MnSe4Zn3 (space group P-43m, no. 215) by DFT-r2SCAN => constant-volume heat capacity at 50 K 69.6 J/(mol K), constant-volume heat capacity at 100 K 137.6 J/(mol K), constant-volume heat capacity at 200 K 180.0 J/(mol K), constant-volume heat capacity at 298 K 190.4 J/(mol K), constant-volume heat capacity at 600 K 196.8 J/(mol K), constant-volume heat capacity at 1000 K 198.4 J/(mol K)
AlCu2GaO4 (space group P-3m1, no. 164) by DFT-r2SCAN => constant-volume heat capacity at 50 K 23.2 J/(mol K), constant-volume heat capacity at 100 K 56.8 J/(mol K), constant-volume heat capacity at 200 K 112.8 J/(mol K), constant-volume heat capacity at 298 K 147.2 J/(mol K), constant-volume heat capacity at 600 K 183.2 J/(mol K), constant-volume heat capacity at 1000 K 193.6 J/(mol K)
C8H10N4NiO6S2 (space group P-1, no. 2) by r2SCAN+rVV10 => constant-volume heat capacity at 50 K 59 J/(mol K), constant-volume heat capacity at 100 K 140 J/(mol K), constant-volume heat capacity at 200 K 251 J/(mol K), constant-volume heat capacity at 298 K 341 J/(mol K), constant-volume heat capacity at 600 K 521 J/(mol K), constant-volume heat capacity at 1000 K 629 J/(mol K)
AlNd3NiS7 (space group P63, no. 173) by DFT-r2SCAN => constant-volume heat capacity at 50 K 71 J/(mol K), constant-volume heat capacity at 100 K 162 J/(mol K), constant-volume heat capacity at 200 K 245 J/(mol K), constant-volume heat capacity at 298 K 271 J/(mol K), constant-volume heat capacity at 600 K 292 J/(mol K), constant-volume heat capacity at 1000 K 296 J/(mol K)
Li2SeO4 (space group R-3) by DFT-r2SCAN => constant-volume heat capacity at 50 K 19.6 J/(mol K), constant-volume heat capacity at 100 K 46.9 J/(mol K), constant-volume heat capacity at 200 K 93.8 J/(mol K), constant-volume heat capacity at 298 K 122.5 J/(mol K), constant-volume heat capacity at 600 K 156.8 J/(mol K), constant-volume heat capacity at 1000 K 167.3 J/(mol K)
MgS4Zn3 (space group Pm, no. 6) by DFT-r2SCAN => constant-volume heat capacity at 50 K 44.0 J/(mol K), constant-volume heat capacity at 100 K 98.4 J/(mol K), constant-volume heat capacity at 200 K 158.4 J/(mol K), constant-volume heat capacity at 298 K 178.4 J/(mol K), constant-volume heat capacity at 600 K 193.6 J/(mol K), constant-volume heat capacity at 1000 K 197.6 J/(mol K)
AgF6Rh (space group P21/c, no. 14) by DFT-r2SCAN => constant-volume heat capacity at 50 K 43.2 J/(mol K), constant-volume heat capacity at 100 K 88.0 J/(mol K), constant-volume heat capacity at 200 K 141.6 J/(mol K), constant-volume heat capacity at 298 K 166.4 J/(mol K), constant-volume heat capacity at 600 K 189.6 J/(mol K), constant-volume heat capacity at 1000 K 196.0 J/(mol K)
Li6O6U (space group R-3m, no. 166) by DFT-r2SCAN => constant-volume heat capacity at 50 K 20 J/(mol K), constant-volume heat capacity at 100 K 69 J/(mol K), constant-volume heat capacity at 200 K 176 J/(mol K), constant-volume heat capacity at 298 K 237 J/(mol K), constant-volume heat capacity at 600 K 298 J/(mol K), constant-volume heat capacity at 1000 K 315 J/(mol K)
SbSe3Sn (space group P21/m, no. 11) by r2SCAN+rVV10 => constant-volume heat capacity at 50 K 63.5 J/(mol K), constant-volume heat capacity at 100 K 101.5 J/(mol K), constant-volume heat capacity at 200 K 118.0 J/(mol K), constant-volume heat capacity at 298 K 121.5 J/(mol K), constant-volume heat capacity at 600 K 124.0 J/(mol K), constant-volume heat capacity at 1000 K 124.5 J/(mol K)
beta-BaCu2S2 by DFT-r2SCAN => constant-volume heat capacity at 50 K 52.0 J/(mol K), constant-volume heat capacity at 100 K 87.5 J/(mol K), constant-volume heat capacity at 200 K 112.0 J/(mol K), constant-volume heat capacity at 298 K 118.5 J/(mol K), constant-volume heat capacity at 600 K 123.0 J/(mol K), constant-volume heat capacity at 1000 K 124.0 J/(mol K)
Ba3PtAl10O20 (space group C2/m) by DFT-r2SCAN => constant-volume heat capacity at 50 K 82 J/(mol K), constant-volume heat capacity at 100 K 211 J/(mol K), constant-volume heat capacity at 200 K 435 J/(mol K), constant-volume heat capacity at 298 K 581 J/(mol K), constant-volume heat capacity at 600 K 758 J/(mol K), constant-volume heat capacity at 1000 K 813 J/(mol K)
Cu3Nb2O8 (space group P-1, no. 2) by DFT-r2SCAN => constant-volume heat capacity at 50 K 36 J/(mol K), constant-volume heat capacity at 100 K 104 J/(mol K), constant-volume heat capacity at 200 K 199 J/(mol K), constant-volume heat capacity at 298 K 250 J/(mol K), constant-volume heat capacity at 600 K 300 J/(mol K), constant-volume heat capacity at 1000 K 316 J/(mol K)
tetrataenite (FeNi) by DFT-r2SCAN => constant-volume heat capacity at 50 K 7.6 J/(mol K), constant-volume heat capacity at 100 K 25.6 J/(mol K), constant-volume heat capacity at 200 K 41.2 J/(mol K), constant-volume heat capacity at 298 K 45.6 J/(mol K), constant-volume heat capacity at 600 K 48.8 J/(mol K), constant-volume heat capacity at 1000 K 49.4 J/(mol K)
Mg2HgZn2Se5 (space group I-4m2) by r2SCAN+rVV10 => constant-volume heat capacity at 50 K 88 J/(mol K), constant-volume heat capacity at 100 K 162 J/(mol K), constant-volume heat capacity at 200 K 219 J/(mol K), constant-volume heat capacity at 298 K 234 J/(mol K), constant-volume heat capacity at 600 K 246 J/(mol K), constant-volume heat capacity at 1000 K 248 J/(mol K)
3R-AgCrO2 by r2SCAN+U => constant-volume heat capacity at 50 K 14.0 J/(mol K), constant-volume heat capacity at 100 K 30.8 J/(mol K), constant-volume heat capacity at 200 K 59.2 J/(mol K), constant-volume heat capacity at 298 K 76.0 J/(mol K), constant-volume heat capacity at 600 K 92.4 J/(mol K), constant-volume heat capacity at 1000 K 97.2 J/(mol K)
Al2As2KNaO9 (space group Pnma, no. 62) by DFT-r2SCAN => constant-volume heat capacity at 50 K 46 J/(mol K), constant-volume heat capacity at 100 K 112 J/(mol K), constant-volume heat capacity at 200 K 208 J/(mol K), constant-volume heat capacity at 298 K 267 J/(mol K), constant-volume heat capacity at 600 K 338 J/(mol K), constant-volume heat capacity at 1000 K 360 J/(mol K)